DFT results

Formula  Space group  Functional  Unit-cell volume (Z = 1) [Å³]
ZnHf4GeC2  P-6m2, No. 187  GGA-PBEsol  126.0